Simulation summary

| Crystal | Space group | System | Method | Result |
|---|---|---|---|---|
| CrPaTaO6 | C2/c | - | r2SCAN+U | magnetic moment on the chromium atom 3.15 Bohr magnetons; magnetic moment on the protactinium atom 0.03 Bohr magnetons |
| rhombohedral Mn<sub>12</sub>Ge<sub>5</sub> | R32, No. 155 | neutral point defect Va<sub>Mn</sub> (9-fold site), supercell of 34 atoms | r²SCAN | electronic density of states near the Fermi level (within about 0.4 eV) 0.662 states/eV per atom; electron spin polarization in an energy window around E<sub>F</sub> -46.52 %; net μ<sub>spin</sub> per cell 80.32 Bohr magnetons; maximum local spin moment 3.860 Bohr magnetons |